{"formula": "terbium antimonide", "sg": "No. 225", "case": "(100) facet, top layer TbSb, then TbSb", "xc": "r2SCAN+rVV10", "outer atoms move out from slab middle (Tb) [Å]": -0.11, "outer atoms move out from slab middle (Sb) [Å]": 0.10}